Computed values

Compound; Symmetry; Method; Result
MgSe; I-4m2; SOGGA; "unit cell volume (Z = 2) 104.0 Å³; volume per atom 26.00 Å³"
Ti3NbCu2; P4/mmm; WC; cell volume V (6 atoms) 89.53 Å³
Ni3CuO4; I4/mmm; r2SCAN+U; "unit cell volume (Z = 2) 147.7 Å³; volume per atom 9.230 Å³"
ZnCd2TeSe2; P3m1; r2SCAN+rVV10; unit cell volume (Z = 1) 169.7 Å³
MnP-type NiSi; -; PBEsol; volume of the conventional unit cell (8 atoms) 94.45 Å³
Fe3ZnY2; R-3m; PET-OMat-S (machine-learned potential); unit-cell volume (hexagonal axes, 18 atoms) 294.6 Å³
Pb3Zr4Y4Sb; I4mm; PET-MAD-S 1.6 (machine-learned potential); "unit cell volume (Z = 2) 642.1 Å³; volume per atom 26.76 Å³"
delafossite CuLaO2; R-3m; r2SCAN; "unit-cell volume (hexagonal axes) 217.0 Å³; number of atoms in the cell 12"